Calculated properties

ordered ZnS0.25Se0.25Te0.5 in Pm / Stillinger-Weber (force field) / unit cell volume 199.5 Å³ / number of atoms in the cell 8
cadmium(II) selenide in P63/mmc / PET-MAD-S 1.6 (machine-learned potential) / unit cell volume 92.72 Å³ / number of atoms in the cell 4
Ag2BeGeS4 in I-4 / mBEEF / unit cell volume (16 atoms) 318.1 Å³
As2MgSn in Cm / GGA-PBEsol (remark: doubtful: it relaxed to a cell whose proportions differ from the given one's by over 8%) / unit cell volume 220.6 Å³ / number of atoms in the cell 8
Fe3MnNi4 in I4/mmm / GGA-PBEsol / unit cell volume (16 atoms) 172.0 Å³
Ca2ClP in R-3m / PET-OMAD-S (machine-learned potential) / unit cell volume (hexagonal axes, Z = 3) 294.0 Å³ / volume per atom 24.50 Å³
dizirconium silicide in Pnma / PET-MAD-S 1.6 (machine-learned potential) / unit cell volume (Z = 4) 239.1 Å³
magnesium hexafluorostannate in Fm-3m / PET-OMat-S (machine-learned potential) / unit cell volume (Z = 4) 511.6 Å³ / volume per atom 15.99 Å³
AgCuF6K in C2/c / r²SCAN / unit cell volume 529.2 Å³ / number of formula units Z 4 / volume per atom 14.70 Å³
Br2CaHg in R-3m / r2SCAN+rVV10 / unit cell volume (hexagonal axes, Z = 3) 473.0 Å³
CInTi2 MAX phase / PET-OMat-S (machine-learned potential) / unit cell volume (8 atoms) 121.7 Å³
CoMn2Pt9 in P4/mmm / r²SCAN / unit cell volume (12 atoms) 177.6 Å³
AgMnTe3 in C2/c / r2SCAN+rVV10 / unit cell volume (40 atoms) 1082 Å³ / volume per atom 27.05 Å³
Pt5Au in P-62m / EAM (force field) / unit cell volume (6 atoms) 92.86 Å³
MgPbSn2Te4 in P2/m / PET-OMAD-S (machine-learned potential) / unit cell volume (8 atoms) 243.9 Å³ / volume per atom 30.48 Å³
Cu3Au-type Pt3Sn / GGA-PBE / unit cell volume (4 atoms) 66.96 Å³ / volume per atom 16.74 Å³
AlGa6In in Amm2 / r²SCAN / unit cell volume 304.3 Å³ / number of formula units Z 2 / volume per atom 19.02 Å³
Sr4O3(O2) in R-3m / r²SCAN / unit cell volume (hexagonal axes, 27 atoms) 519.2 Å³ / volume per atom 19.23 Å³
C7H8O2Te in P-1 / rVV10 / unit cell volume 380.7 Å³ / number of formula units Z 2
BrCl5CsGeTl in Imm2 / SevenNet-0 (machine-learned potential) / unit cell volume (Z = 2) 586.8 Å³
Ta2NbN3 in R32 / GGA-PBE / unit cell volume (hexagonal axes) 196.4 Å³ / number of formula units Z 3
Br3HgLi in C2/m / HSE06+D3(BJ) / unit cell volume 556.2 Å³ / number of atoms in the cell 20 / volume per atom 27.81 Å³
Al2HfSi in Cmcm / r²SCAN / unit cell volume 261.1 Å³ / number of formula units Z 4
AlBO4Zn in I-4 / HSE06 / unit cell volume 142.5 Å³ / number of formula units Z 2
BeCOSi in Amm2 / GGA-PBEsol / unit cell volume (Z = 8) 293.0 Å³
HfPd in P4/nmm / r²SCAN / unit cell volume 72.66 Å³ / number of formula units Z 2 / volume per atom 18.16 Å³
Sn3Ge5 in I-42m / GGA-PBEsol / unit cell volume 346.2 Å³ / number of atoms in the cell 16 / volume per atom 21.63 Å³
O6PPdSr in P312 / SevenNet-0 (machine-learned potential) / unit cell volume 115.7 Å³ / number of atoms in the cell 9 / volume per atom 12.86 Å³
AgAsCa in P-62m / GGA-PBEsol / unit cell volume (9 atoms) 185.8 Å³
BaLaCu2Sn2 in P-3m1 / MACE-MPA-0 (machine-learned potential) / unit cell volume (6 atoms) 164.8 Å³ / volume per atom 27.47 Å³
C2NbTi in R3m / HSE06 / unit cell volume (hexagonal axes) 129.2 Å³ / number of atoms in the cell 12 / volume per atom 10.77 Å³
cubic Hf3N4 in I-43d / PET-OMat-S (machine-learned potential) / unit cell volume 302.8 Å³ / number of atoms in the cell 28